Task: estimate the r2SCAN result for ordered CaZn₁.₅Cd₀.₅SeTe₂ (space group C2, no. 5).
Answer: static dielectric constant 9.5

Q: What does PBEsol+DMFT give for half-Heusler RuSbTa?
A: The largest screened d-shell local moment in the paramagnetic phase is 0.000 μ_B and the largest instantaneous d-shell moment m_inst is 1.439 μ_B.

Q: What does r2SCAN give for Ca₂O₆ScTa (space group P2₁/m, no. 11)?
A: The per-atom electron population of the occupied Sc(3d) states is 1.2, the occupied Sc 3d band center relative to the valence band maximum is -2.25 eV, the per-atom electron population of the occupied Ta(5d) states is 2.4, the occupied Ta 5d band center relative to the valence band maximum is -3.75 eV, the per-atom electron population of the occupied O(2p) states is 5.1 and the occupied O 2p band center relative to the valence band maximum is -2.01 eV.

Task: estimate the r2SCAN result for ordered Hf₀.₅Ti₂.₅Fe₂ (space group P4/mmm, no. 123).
Answer: real dielectric function ε1(633 nm) 12 and optical dielectric constant (imaginary part, 633 nm) 33

Q: What does r2SCAN give for Mg₈N₆Zn (112̄0) (space group P6₃/mcm, no. 193) (outermost layer Mg₆N₃, subsurface Mg₄Zn₂N₆)?
A: The γ_surf is 1.41 J m⁻².

Q: What does r2SCAN give for a neutral Al antisite on the S site (Al_S) in AlSZr₃ (space group Cmcm, no. 63) (30-atom supercell, referenced to the pure elements)?
A: The energy of formation is 5.06 eV.

Q: What does PBEsol give for scandium niobate (space group C2/m, no. 12) (remark: without LO-TO splitting)?
A: The highest optical phonon frequency at Γ is 850 cm-1.

Q: What does r2SCAN give for TiZnGa (space group P-6m2) (remark: metallic, and in good metals electrons carry most of the heat)?
A: The electronic part of the thermal conductivity at 300 K derived from the electrical resistivity via the W–F law is 22 W/m·K, the B/G is 1.42, the compressional wave velocity is 5.98 km/s, the S-wave velocity VS is 3.60 km/s, the Debye sound velocity vD is 3.98 km/s, the Debye temperature (ΘD) is 480 K and the minimum phonon thermal conductivity is 1.2 W/m·K.

Task: estimate the r2SCAN+U and HSE06 result for MnVF5·2H2O (space group Imma).
Answer: static dielectric constant 6.4

Task: estimate the BLYP result for a Rh substitutional on Cu (Rh_Cu) in 3R-CuLaO₂ (on 1 of 8 sublattice sites).
Answer: computed largest Eg near the Fermi energy 1.596 eV and computed HOMO-LUMO energy gap ΔEHL 0.432 eV

Q: What does r2SCAN+rVV10 give for C6H4MoN6O8Zn2 (space group I-42m)?
A: The EFG tensor eigenvalue Vzz for Zn is -4.57 ×10²¹ V/m², the Zn quadrupolar asymmetry parameter ηQ is 0.70, the size of the Zn NMR quadrupolar coupling CQ is 13.5 MHz, the highest Zn NQR frequency is 3.75 MHz, the EFG tensor eigenvalue Vzz for Mo is -0.18 ×10²¹ V/m² and the Mo quadrupolar asymmetry parameter ηQ is 0.00.

Q: What does r2SCAN+rVV10 give for MAX-phase Zr₂InN (0001)/trigonal GaAsO₄ (0001) (remark: this method failed a lab check: work of separation)?
A: The ideal work of separation is 5.29 J m⁻².

Q: What does r2SCAN give for As₄K₂Na₂PdPt (space group C2/m, no. 12) (remark: doubtful)?
A: The hole effective mass mh* harmonically averaged over directions is 0.519 m_e.

Task: estimate the r2SCAN+rVV10 result for the (11-1) surface of NOF3 (space group Cc).
Answer: γ_surf 0.09 J m⁻²

Task: estimate the r2SCAN result for AgCuLa (space group C2/m, no. 12).
Answer: partial DOS of La 5d states at EF per eV and La atom 1.07, partial DOS of La 4f states at EF per eV and La atom 0.14, partial DOS of Cu 3d states at EF per eV and Cu atom 0.069 and partial DOS of Ag 4d states at EF per eV and Ag atom 0.037

Task: estimate the r2SCAN, averaged at 300 K, over all directions result for Lu2O3 (space group Ia-3).
Answer: direction-averaged hole mass 3.72 m_e

Q: What does r2SCAN give for V6Ga2N (space group I4/mmm)?
A: The formation enthalpy is -0.54 eV per atom.

Task: estimate the r2SCAN+rVV10 result for Bi₈S₃ (space group R3̄m, no. 166).
Answer: G-modulus 19.3 GPa, E-modulus 49.4 GPa, Poisson's ratio σ 0.28, ρ_calc 8.67 g/cm^3, incompressibility K 32.6 GPa and universal anisotropy 2.2

Q: What does r2SCAN give for ordered Sn₀.₃₇₅Si₀.₆₂₅ (space group R3m, no. 160) (at 2 GPa)?
A: The V/N is 24.7 A^3/atom.

Task: estimate the HSE06 result for CuS2O6F2 (space group P-1).
Answer: largest unsigned sphere-projected magnetic moment among copper sites 0.82 μ_B

Task: estimate the r2SCAN result for Ba2NbSbO6 (space group Pmmn) (remark: has imaginary modes; without LO-TO splitting).
Answer: highest optical phonon frequency at Γ 802 cm-1

Task: estimate the r2SCAN result for a randomly mixed alloy of LuₓSc₁₋ₓVO₄ (x = 0.625) (space group I4₁/amd, no. 141).
Answer: mixing energy 4.2 meV/atom, alloy interaction parameter 0.108 eV per shared site, ρ_calc 5.40 g/cm^3 and unit-cell volume increase over the Vegard value 0.1 %

Task: estimate the r2SCAN+rVV10 result for F₆Hg₃O₂Sn (space group P3̄m1, no. 164).
Answer: formation enthalpy -1.77 eV per atom

Task: estimate the r2SCAN result for AgIn₃La (space group C2/m, no. 12).
Answer: Ag–Ag nearest-neighbor distance 2.81 Å, nearest-neighbour Ag–In distance 2.83 Å and nearest-neighbour La–Ag distance 3.29 Å

Q: What does PBEsol+D3 give for InAl3P4 (space group P-4m2) (remark: doubtful)?
A: The electron effective mass is 0.33 m_e.

Task: estimate the r2SCAN+U result for K2Fe(SO4)2·6H2O (space group P21/c).
Answer: Curie-Weiss temperature θCW 0.037 K

Task: estimate the r2SCAN+U+rVV10 result for CrOBr (space group Pmmn).
Answer: size of the O NMR quadrupolar coupling CQ 1.46 MHz, highest O NQR frequency 0.432 MHz, EFG tensor eigenvalue Vzz for Br -23.7 ×10²¹ V/m², Br quadrupolar asymmetry parameter ηQ 0.19, size of the Br NMR quadrupolar coupling CQ 177 MHz and highest Br NQR frequency 89.1 MHz

Q: What does r2SCAN give for CoLa₂SrY (space group P4/mmm, no. 123)?
A: The size of the La NMR quadrupolar coupling CQ is 19.1 MHz, the highest La NQR frequency is 3.90 MHz, the EFG tensor eigenvalue Vzz for Y is -16.0 ×10²¹ V/m², the Y quadrupolar asymmetry parameter ηQ is 0.00, the EFG tensor eigenvalue Vzz for Co is -7.21 ×10²¹ V/m² and the Co quadrupolar asymmetry parameter ηQ is 0.00.

Q: What does r2SCAN+rVV10 give for F₈O₂SrV₂ (space group C2/m, no. 12)?
A: The average Bader volume per Sr atom is 16.6 Å^3, the average Bader volume per V atom is 6.5 Å^3, the average Bader volume per O atom is 16.9 Å^3 and the average Bader volume per F atom is 14.6 Å^3.

Task: estimate the r2SCAN+rVV10 result for potassium oxopentachlororhenate(V) (space group Pnma, no. 62).
Answer: B/G 1.81, compressional wave velocity 3.10 km/s, S-wave velocity VS 1.75 km/s, Debye sound velocity vD 1.94 km/s, Debye temperature (ΘD) 201 K and minimum phonon thermal conductivity 0.44 W/m·K

Task: estimate the r2SCAN result for AlSe₈Ti₄ (space group F4̄3m, no. 216).
Answer: partial DOS of Al 3p states at EF per eV and Al atom 0.018, partial DOS of Ti 3d states at EF per eV and Ti atom 0.52 and partial DOS of Se 4p states at EF per eV and Se atom 0.031

Task: estimate the PBEsol result for CoIrNb (space group P6₃/mmc, no. 194) (at 12 GPa).
Answer: minimum optical phonon frequency ω_min at the Γ point (imaginary modes negative) 119.8 cm-1